{"formula": "YSc2In3TeS5", "sg": "No. 8", "xc": "HSE06", "unit-cell volume [Å³]": 655.8, "number of formula units Z": 2}
{"formula": "Ti2V2W3", "sg": "No. 166", "xc": "PBEsol", "volume of the conventional unit cell (hexagonal axes) [Å³]": 313.0, "number of formula units Z": 3, "volume per atom [Å³]": 14.90}
{"formula": "Ca2Rh2Bi", "sg": "No. 15", "xc": "r²SCAN", "unit cell volume [Å³]": 454.2, "number of formula units Z": 4}
{"formula": "B2PN", "sg": "Cm", "xc": "SevenNet-0+D3(BJ) (machine-learned potential)", "conventional cell volume (Z = 6) [Å³]": 195.8}